Crystal  Space group  Method  Result
monoclinic Sn3Sb2Te6  C2/m  GGA-PBEsol  unit cell volume 696.2 Å³; number of atoms in the cell 22
rhombohedral MgBa2B2O6  R-3m  PET-OMAD-S (machine-learned potential)  unit cell volume (hexagonal axes, Z = 3) 405.4 Å³